Simulation summary

Calculations on β-thallium(I) tellurite with r²SCAN+rVV10 yield an energy above hull of 0.0 meV/atom, a cohesive energy of 3.65 eV/atom, a density of 8.22 g/cm³ and a formation energy with spin-orbit coupling of -0.963 eV/atom.
Calculations on TlCrTe₂ (P-3m1, #164) with r²SCAN+rVV10 yield a sizes of spin moments (with spin-orbit coupling, Cr) of 3.26 μB.
With r²SCAN+U, we obtain for anhydrous chrome alum (P-3, #147) an effective density of valence states at 300 K of 9.9e+20 per cm³, a distance to the next valence band of its spin of 0.16 eV and a distance to the valence top of the other spin of 0.71 eV.
With hybrid DFT (HSE06), we obtain for C₂₆H₃₄N₂O₄S₄ (P-1, #2) a calculated least direct gap of 1.86 eV and a calculated band gap with spin-orbit coupling of 1.63 eV.